Simulation summary

Calculations on ZB indium phosphide with DFT-HSE06 yield a calculated max. energy gap near E_F of 1.383 eV and a calculated HOMO-LUMO energy gap ΔE_HL of 1.383 eV. Measurements on InP (F-43m) find a band gap of 1.35 eV (sphalerite, at Γ).
With DFT-r2SCAN, we obtain for TiCo₆Sn₆ (space group #191) a titanium 3d density of states at the Fermi energy per eV per titanium atom of 0.49, a cobalt 3d density of states at the Fermi energy per eV per cobalt atom of 0.66, a tin 5s density of states at the Fermi energy per eV per tin atom of 0.010 and a tin 5p density of states at the Fermi energy per eV per tin atom of 0.083.
Calculations on monoclinic GAB (space group #5) with DFT-r2SCAN yield a minimum B–O interatomic distance of 1.36 Å, a minimum Al–O interatomic distance of 1.85 Å and a minimum Gd–O interatomic distance of 2.33 Å.
With PBEsol+DMFT, we obtain for nickel hexachlorostannate (space group #148) a highest long-lived on-site d-electron moment in the paramagnetic (PM) phase of 1.863 Bohr magnetons and an instantaneous d-shell moment (maximum over sites) of 1.903 Bohr magnetons.
With DFT-r2SCAN, we obtain for Rb₃AgCr₂O₈ (space group #164) a r2SCAN gap without SOC of 2.66 eV.
With DFT-r2SCAN, we obtain for CrMn3P4 (space group Pm) a D_calc of 5.11 g/cc.
Calculations on Sn(NH3)2F4 (space group P21/c) with r²SCAN+rVV10 yield a Bader volume averaged over Sn sites of 9.9 Å^3, a Bader volume averaged over N sites of 14.2 Å^3, a Bader volume averaged over H sites of 2.8 Å^3 and a Bader volume averaged over F sites of 15.6 Å^3.
Calculations on BaMgPH (space group #186) with PET-OMat-S+D3(BJ) (machine-learned potential) yield a lowest zone-center optical phonon frequency (negative if imaginary) of 67.52 cm^-1.
Calculations on interstitial H in β-RuP4 (space group P-1) (in the growth that favours it most) with r²SCAN with HSE06 band edges yield a defect formation energy E^f for a mid-gap Fermi level of 1.71 eV.
Calculations on a vanadium-on-Th substitution in ordered K₁.₅Na₀.₅ThO₃ (space group #15) (Wyckoff 4e, x = 0, y = 0.25, z = 0.25) with DFT-HSE06 yield an ε(+1/0) − E_v of 2.08 eV, an E_c − ε(+1/0) of 3.18 eV, an ε(0/−1) − E_v of 3.21 eV, an E_c − ε(0/−1) of 2.05 eV, an ε(−1/−2) − E_v of 4.39 eV and an E_c − ε(−1/−2) of 0.87 eV.
Calculations on NiV₃S₆ (space group #2) with DFT-r2SCAN yield a D_calc of 4.02 g/cc.
With DFT-r2SCAN, we obtain for CeRhSb (space group #62) a number of electrons in occupied 5s states per Sb atom of 1.4, a barycentre of the filled part of the Sb 5s band referenced to the Fermi energy of -9.76 eV, a number of electrons in occupied 5p states per Sb atom of 3.4 and a barycentre of the filled part of the Sb 5p band referenced to the Fermi energy of -3.17 eV.
With DFT-r2SCAN, we obtain for Cd₄Al₆O₁₂S (space group #217) an elastic stiffness constant C11 of 145 GPa, an elastic stiffness constant C12 of 90.8 GPa and an elastic stiffness constant C44 of 40.9 GPa.
Calculations on the molybdenum digermanide(101) surface (space group #62) with DFT-r2SCAN yield a WF of 4.55 eV.
With DFT-r2SCAN, we obtain for ordered Y₂ZnIn₀.₅Al₀.₅ (space group #166) a plasma energy ħω_p of 2.62 eV, a root mean square (RMS) electron velocity on the Fermi surface of 3.28 ×10⁵ m/s, a λ × ρ_0 of 27.5 ×10⁻¹⁶ Ω m², a minimum plasma frequency of 2.34 eV, a highest plasma frequency ω_p in any direction of 2.75 eV and a resistivity × MFP along the best axis of 24.8 ×10⁻¹⁶ Ω m².
With rev-vdW-DF2, we obtain for Sn₄SO₂Se₃Te₂ (space group #6) a calculated energy band gap of 0.00 eV.
With DFT-r2SCAN, we obtain for Y3IrSn3 (space group C2/m) an elastic stiffness constant C44 of 57.3 GPa, an elastic stiffness constant C55 of 32.4 GPa, an elastic stiffness constant C66 of 37.8 GPa, an elastic stiffness constant C15 of 0.4 GPa, an elastic stiffness constant C25 of 2.6 GPa and an elastic stiffness constant C35 of 4.5 GPa.
With DFT-r2SCAN, we obtain for TiMnIrSi (space group #216) (at 600 kelvin) a heat-carrier mean free path (median) of 23 nm, a κ-weighted median phonon speed of 3.0 km s⁻¹ and a median heat-carrier lifetime of 6.8 ps.
Calculations on Ba2Ge2Si (space group C2/m) with DFT-r2SCAN yield a σ_abs/V for a small spherical nanoparticle in water at λ = 400–700 nm of 17 μm²/μm³ and a σ_abs/V for a small spherical nanoparticle in water at λ = 700–1350 nm of 7.7 μm²/μm³.
With r²SCAN+rVV10, we obtain for Ca₂Ni (space group #62) a bulk modulus of 26 GPa.
Calculations on Ca2YAu3 (space group Cmmm) with DFT-r2SCAN yield an unscreened plasma energy of the conduction electrons of 5.43 eV, a lowest of the three principal unscreened plasma energies of 4.46 eV, a lowest plasmon frequency of 11.07 eV, a −ε′/ε″ (633 nm) of 1.7, a solar absorptance at zero transmittance of 32 % and a fraction of daylight transmitted by a 10-nm-thick film of 64 %.
With r²SCAN+rVV10, we obtain for a P6₃mc InN(101̄0)/P6₃mc ZnO(112̄0) stack an interfacial work of separation of 1.56 J m⁻², a minimum atom–atom distance between film and substrate of 1.96 Å and an interface dipole potential of -0.278 eV.
Calculations on CaIn2S4 (space group Cmcm) with DFT-r2SCAN yield an energy above the ground-state hull of 27 meV atom⁻¹, a cohesive energy per atom of 3.90 eV per atom and a D_calc of 4.34 g/cc. In experiments on CaIn2S4 (spinel, Fd-3m), the density is 4.1 g/cm³.
With DFT-HSE06, we obtain for the PtPd₆Au₂(100) surface (space group #12) (8.3 Å slab) (remark: doubtful: it includes the strain energy of another functional's geometry) a surface energy σ of 1.45 J m⁻².